DFT results

Q: What does r2SCAN+rVV10 give for CuBaN (C2/c, no. 15)?
A: The conventional cell volume is 730.4 Å³ and the number of atoms in the cell is 36.

Task: estimate the DFT-r2SCAN result for Mn6AlGe (P4/mmm).
Answer: conventional cell volume 111.4 Å³, number of atoms in the cell 8 and volume per atom 13.93 Å³

Q: What does r2SCAN+rVV10 give for Ca₄Tl₃O₉ (C2/m, no. 12)?
A: The conventional cell volume (32 atoms) is 441.3 Å³.

Task: estimate the DFT-r2SCAN result for NbAlO₃ (P6̄m2, no. 187).
Answer: conventional cell volume 50.95 Å³, number of formula units Z 1 and volume per atom 10.19 Å³

Q: What does r2SCAN+U give for Sr3FeTc2O9 (P-3m1)?
A: The conventional cell volume is 183.6 Å³ and the number of atoms in the cell is 15.

Task: estimate the PET-OMAD-S (machine-learned potential) result for HfSi (Fm-3m).
Answer: conventional cell volume (8 atoms) 148.3 Å³

Q: What does DFT-r2SCAN give for lithium iodide (LiI) (P6₃mc, no. 186)?
A: The conventional cell volume (4 atoms) is 130.8 Å³ and the volume per atom is 32.71 Å³.

Task: estimate the DFT-PBEsol result for Al₄CoPt₃ (R3, no. 146).
Answer: conventional cell volume (hexagonal axes) 332.3 Å³, number of formula units Z 3 and volume per atom 13.85 Å³

Task: estimate the DFT-r2SCAN result for CaB6 (Pm-3m).
Answer: conventional cell volume 70.77 Å³ and number of atoms in the cell 7

Task: estimate the DFT-r2SCAN result for magnesium dicarbide (MgC₂) (P6/mmm, no. 191).
Answer: conventional cell volume 46.71 Å³ and number of atoms in the cell 3

Task: estimate the DFT-r2SCAN result for LiCo2Rh (P4/mmm).
Answer: conventional cell volume (4 atoms) 47.84 Å³

Task: estimate the DFT-PBE result for Ba2LaNbO6 (Fm-3m).
Answer: conventional cell volume (40 atoms) 669.9 Å³ and volume per atom 16.75 Å³